DFT results

We ran r2SCAN+rVV10 on I-42d SiO2(100) on P-4m2 InGaAs2(100) [zincblende (110)] and found that its minimum interfacial distance is 1.85 Å.
When an I4/mcm Ta$_{2}$B (001)/Cmcm CrB (010) stack is calculated with r2SCAN+rVV10, the work of separation per unit area is 6.40 J/m^2, the minimum interfacial distance is 2.49 Å and the V$_{CPD}$ is 0.74 eV.
We ran DFT-HSE06 on CeHf$_{3}$O$_{8}$ [P-1, #2] and found that its enthalpy of formation is -3.54 eV per atom.
When N on O's site in Ba2GeO4 [P21/c] (site 4e at 0.23 0.18 0.93, in the growth that favours it most) is calculated with r2SCAN with HSE06 band edges, the defect formation energy at the valence band maximum (q = +3) is -2.35 eV, the defect formation energy at the valence band maximum (q = 0) is 2.30 eV and the defect formation energy at the valence band maximum (q = -1) is 4.85 eV.
When sulfur tetrabromide [Ama2, #40] is calculated with r2SCAN+rVV10, the in-plane conduction-band effective mass is 2.1 m_e, the density-of-states mass of conduction electrons is 1.7 m_e, the electron effective density of states (Nc) at 300 K is 5.5e+19 per cm³, the energy separation to the next conduction band is 0.10 eV, the valence-band hole effective mass is 1.5 m_e and the in-plane hole effective mass is 1.0 m_e.
When CuC$_{6}$N$_{2}$H$_{4}$SCl [Ima2, #46] is calculated with r2SCAN+rVV10 and r2SCAN, the frequency of the most intense Raman mode is 102 cm^-1, the area % of the strongest Raman peak is 14, the scattering efficiency of the strongest Raman-active phonon is 2700 ×10⁻⁹ per cm per sr, the Raman scattering efficiency integrated over the whole spectrum is 20000 ×10⁻⁹ per cm per sr and the directionally averaged high-frequency permittivity is 4.53.
When ordered Mg$_{0.75}$Hg$_{0.25}$Se [Pmn2$_{1}$, #31] is calculated with r2SCAN+rVV10, the average partial charge on magnesium by Bader partitioning is 1.65 e, the average partial charge on mercury by Bader partitioning is 0.45 e and the average partial charge on selenium by Bader partitioning is -1.35 e.
When Pm on the Hg site (Pm$_{\mathrm{Hg}}$) in ordered Mg$_{0.25}$Hg$_{0.5}$Cd$_{0.25}$Te [I-42m, #121] (at the defect's most favorable μ limit) is calculated with r2SCAN+rVV10 with HSE06 band edges, the defect formation energy at the valence band maximum (q = +1) is 0.55 eV, the defect formation energy at the valence band maximum (q = 0) is 1.65 eV and the defect formation energy at the valence band maximum (q = -1) is 3.56 eV.
When gamma-triphosphorus pentanitride [Imm2, #44] (evaluated at temperature T = 600 K) is calculated with DFT-r2SCAN, the median velocity of phonons carrying heat along the best-conducting direction is 6.2 km/s and the median τ of heat-carrying phonons along the κ$_{max}$ direction is 3.0 ps.
When the Sc$_{3}$AlC$_{4}$(112) surface [Immm, #71] is calculated with the study of adsorption in HSE06 (starting from r2SCAN's structures), the oxygen adsorption energy calculated with the HSE06 hybrid functional is -2.484 eV.
When Pt$_{7}$CuGe$_{2}$ [I4/mmm, #139] is calculated with DFT-r2SCAN, the ε$_{2}$^inter(0.5 eV) is 102, the ε$_{2}$^inter(0.75 eV) is 79, the ε$_{2}$^inter(1 eV) is 47, the ε$_{2}$^inter(1.25 eV) is 30, the ε$_{2}$^inter(1.5 eV) is 23 and the ε$_{2}$^inter(2 eV) is 20.
When Ti$_{2}$NiPt [Pmmn, #59] is calculated with DFT-r2SCAN, the plasma frequency is 2.79 eV, the RMS Fermi velocity is 3.31 ×10⁵ m/s, the ρλ is 23.3 ×10⁻¹⁶ Ω m², the smallest intraband plasma frequency is 1.91 eV, the maximum Drude plasma frequency is 3.50 eV and the resistivity–mean free path product along the best axis is 16.4 ×10⁻¹⁶ Ω m².
When AgCrO4 [Cmcm] is calculated with r2SCAN+U, the modulus of rigidity (G) is 21 GPa and the Young's modulus is 55 GPa.
We ran DFT-r2SCAN on Ba2HoCu3O6 [P4/mmm] and found that its effective mass of electrons in the (001) plane is 0.67 m_e and its electron mass parallel to the c-axis is 25 m_e.
We ran DFT-r2SCAN on TiMnIrGe [F-43m, #216] and found that its ω$_{max}$ is 356 cm^-1, its highest long-wavelength LO phonon frequency ω$_{LO}$ is 346 cm^-1, its average phonon frequency is 210 cm^-1, its θ$_{D}$ (from mean phonon frequency) is 402 K, its widest phononic band gap is 21 cm^-1 and its phonon zero-point energy E$_{ZP}$ is 39.0 meV/atom.
When LiReO$_{2}$F$_{4}$ [P-42$_{1}$m, #113] is calculated with r2SCAN+rVV10, the axial strain ε$_{a}$ (%) at a volume strain of 1% is 0.29 and the percent c-axis strain at 1% volumetric strain is 0.41.